Computed values

With CCSD(T) embedded in RPA+, we obtain for P diffusing interstitially in rutile germanium(IV) oxide (triply positive) (remark: this method missed its lab check) an energy barrier for migration in three dimensions of 3.02 eV. Calculations on ScInN2 in Cm with HISS yield a bulk modulus B of 154 GPa.